When Si3P5H7 [P1] is calculated with r²SCAN, the unit cell volume (Z = 1) is 279.6 Å³ and the volume per atom is 18.64 Å³.

We ran BEEF-vdW on SrVO3 [P21/m] and found that its unit cell volume is 158.1 Å³ and its number of formula units Z is 2.

When Cd₃Te₂I₂ [P-4m2, tetragonal] is calculated with r2SCAN+rVV10, the unit cell volume is 262.5 Å³ and the number of formula units Z is 1.

When HfTa2ZnC2 [P63/mmc] is calculated with r²SCAN, the unit cell volume is 164.5 Å³ and the number of formula units Z is 2.

We ran MACE-MPA-0+D3(BJ) (machine-learned potential) on ZrSn₂S₆ [P-3m1, trigonal] and found that its volume of the conventional unit cell (Z = 1) is 197.5 Å³ and its volume per atom is 21.94 Å³.

We ran PBE+D3(BJ) on ZnMgCl₄ [P2/m, monoclinic] and found that its cell volume V is 129.8 Å³, its number of formula units Z is 1 and its volume per atom is 21.64 Å³.

When SnGaPtCa [C2/m, monoclinic] is calculated with r²SCAN, the volume of the unit cell (Z = 4) is 333.6 Å³ and the volume per atom is 20.85 Å³.

When SnSi3O8 [Cmmm] is calculated with r²SCAN, the conventional cell volume is 211.6 Å³ and the number of atoms in the cell is 24.

We ran r²SCAN on Mg₂BaSi₂O₇ [Cmcm, orthorhombic] and found that its volume of the unit cell is 673.9 Å³, its number of formula units Z is 4 and its volume per atom is 14.04 Å³.

We ran r²SCAN on BeIrTa [Pnma, orthorhombic] and found that its conventional cell volume is 160.0 Å³, its number of formula units Z is 4 and its volume per atom is 13.33 Å³.

We ran r2SCAN+rVV10 on LiNaBrCl [P6₃mc, hexagonal] and found that its unit cell volume is 190.1 Å³, its number of atoms in the cell is 8 and its volume per atom is 23.76 Å³.

When AlTiIr₂ [I4/mmm, tetragonal] is calculated with r²SCAN, the volume of the unit cell is 114.5 Å³ and the number of formula units Z is 2.